Computed values

HSE12s predicts that TiV3SSe7 (Pm, #6) (remark: another spin order may be lower) has a magnetic moment per formula unit of 3.00 μB.

r²SCAN gives FeRu2In (R-3m, #166) a magnetic moment per formula unit of 0.00 μB.

r²SCAN+U gives Cu2Ni3O8 (C2/m, #12) a magnetic moment per formula unit of 0.06 μB.

r²SCAN gives MgAg7 (I4/mmm, #139) a magnetic moment per formula unit of 0.00 μB.